[DFT (r2SCAN)] Ca2Rh2Al intermetallic [Immm, No. 71]: unit-cell volume = 204.3 Å³, number of atoms in the cell = 10
[DFT (PBE)] YZn3 intermetallic [Pnma, No. 62]: unit-cell volume = 296.2 Å³, number of formula units Z = 4
[r2SCAN+rVV10] cesium potassium uranium selenide (CsKUSe4) [Cmcm, No. 63]: unit-cell volume (Z = 4) = 996.5 Å³
[DFT (LDA)] Y3GaO [Pm-3m]: unit-cell volume = 96.54 Å³, number of atoms in the cell = 5